HSE06 + spin-orbit coupling predicts that electrons in BaIn2O4 [P21/m] has a highest power factor normalised by the relaxation time at 300 K of 2.4 ×10¹⁰ W/(m K² s), a highest power factor normalised by the relaxation time at 600 K of 6.7 ×10¹⁰ W/(m K² s) and a highest power factor normalised by the relaxation time at 900 K of 12 ×10¹⁰ W/(m K² s).